Calculated properties

Task: estimate the DFT (r2SCAN) result for Sc<sub>2</sub>Ru<sub>2</sub>In (Immm).
Answer: resistivity times mean free path along worst axis 18.4 ×10⁻¹⁶ Ω m²